[HSE] Ca2Mn3O8 (C2/m): MFP below which phonons contribute 50% of κ_lat at 300 K (HSE06, BTE) = 62.2 nm, 4ph share of the total scattering rate of heat-carrying phonons at 300 K (HSE06 phonon BTE) = 2.7 %